DFT results

Calculations on Cmc21 Y3GaO6(110) on P-3m1 Tm2O2S(01-11) with r2SCAN+rVV10 with HSE06 band edges (remark: 4f levels left out) yield a VBO (film relative to the substrate) of -1.77 eV and a CBO (film relative to the substrate) of -0.464 eV.
With r2SCAN+rVV10 with HSE06 band edges, we obtain for P42/nmc HfO2(100) on Fm-3m LiI(110) a VBO (film relative to the substrate) of -1.41 eV and a CBO (film relative to the substrate) of -0.0682 eV.
Calculations on a film of BaF₂(110) [Fm3̄m] on B₆As(101̄1) [R3̄m] with r2SCAN+rVV10 with HSE06 band edges yield a VBO (film relative to the substrate) of -1.54 eV and a CBO (film relative to the substrate) of 3.90 eV.